Simulation summary

Q: What does RPA give for NaSi3BO8 [P-1] (on the r2SCAN structure) (remark: Reuss's bound; only a stand-in for this quantity)?
A: The compression modulus is 68 GPa.
Experimentally, NaSi3BO8 (P-1) has a bulk modulus of 69 GPa (reedmergnerite, single crystal, high-pressure X-ray diffraction).

Q: What does r²SCAN with HSE06 band edges give for a N_{O} center in Lu2SiO5 [P21/c] (site 4e at 0.29 0.06 0.3, in the growth that favours it most)?
A: The formation energy with the Fermi level at midgap is 1.59 eV.

Task: estimate the r2SCAN result for Co7Er2B3 [P6/mmm].
Answer: atomic volume 11.3 Å³/atom

Q: What does rVV10 give for InCl2I [C2/m] (remark: without LO-TO splitting)?
A: The top zone-centre optical mode is 334 cm⁻¹.

Q: What does revPBE, Reuss's bound, as under hydrostatic pressure give for inyoite (CaB3O3(OH)5·4H2O) (remark: it relaxed far from the starting structure)?
A: The compression modulus is 13 GPa.

Task: estimate the r2SCAN result for Cr2Fe [Fmmm] (remark: elastically unstable).
Answer: C11 259 GPa, C12 34.9 GPa, C13 58.2 GPa, C22 198 GPa, C23 -13.1 GPa and C33 214 GPa

Task: estimate the r²SCAN+rVV10 result for TlRbSb [C2/m].
Answer: average Bader volume of Rb 29.2 Å3, average Bader volume of Tl 37.4 Å3 and average Bader volume of Sb 42.7 Å3

Task: estimate the r²SCAN+rVV10 result for the (11-20) surface plane of Bi2PtNi [P-3m1] (6.4 Å film).
Answer: surface energy per unit area 1.03 J/m^2